First-principles data

formula  symmetry  system  theory  result
hexagonal Cu4PdTb  P-6m2, no. 187  spin-orbit: if heavy  isotropic Eliashberg theory in r2SCAN  superconducting temperature by isotropic Eliashberg theory in r2SCAN, with any correction for spin-orbit coupling 0.0 K
monoclinic BrI3Mg4Se2  Cm, no. 8  -  r2SCAN+D3(BJ)  volume 27 Å³ per atom
ZrSe  Cmcm  -  PBEsol  formation energy -1.4 eV per atom
monoclinic GdIO4W  C2/m, no. 12  -  r2SCAN  formation energy -2.6 eV per atom